DFT results

When As on Si's site next to Si on C's site in 4H-SiC (P63mc) is calculated with HSE06 hybrid DFT (remark: As_Si–Si_C(+1) can rearrange into a lower defect; As_Si–Si_C can rearrange into a lower defect), the μ_spin(q = +1) is 0 μ_B.

We ran HSE06 hybrid DFT on a Sr substitutional on Hf in polar orthorhombic HfO2 (Pca21, No. 29) (remark: the host may rearrange around Sr_Hf(+2)) and found that its μ_spin(q = +2) is 2 μ_B.

When C on Al's site next to a vacancy of Al in α-Al2O3 (R-3c) is calculated with HSE06 hybrid DFT (remark: C_Al–v_Al(-4) may not be converged), the μ_spin(q = -4) is 0 μ_B.

When the S-vacancy pair (S_O–Vac_Si) in alpha-quartz SiO2 (P3221, No. 154) is calculated with HSE06 hybrid DFT, the μ_spin(q = +2) is 0 μ_B, the μ_spin(q = 0) is 0 μ_B and the μ_spin(q = -2) is 0 μ_B.

When the N-N pair (N_O–N_O) in alpha-quartz GeO2 (P3121, No. 152) is calculated with HSE06 hybrid DFT, the μ_spin(q = +1) is 1 μ_B, the μ_spin(q = 0) is 0 μ_B and the μ_spin(q = -2) is 0 μ_B.